## LiMo2O12Y5 in #8
r2SCAN+U results
electron effective mass along a direction 4° from [100]: 8.6 m₀
electron effective mass along [010]: 20 m₀